Computed values

GaSb(110)–Mo interface
functional: r²SCAN with HSE06 band edges
remark: this method failed a lab check: a barrier's change between two contacts on one III–V crystal; this method failed a lab check: a barrier's change between two nitrides or other such compounds on Si or Ge
electron injection barrier: 0.23 eV
hole injection barrier: 0.30 eV

hexagonal Zr₅Si₃(0001)/trigonal Pr₂O₃(0001) interface
functional: r²SCAN+rVV10 with HSE06 band edges
remark: this method failed a lab check: a barrier's change between two metals on one substrate; 4f levels left out
electron injection barrier: 1.68 eV
hole injection barrier: 3.52 eV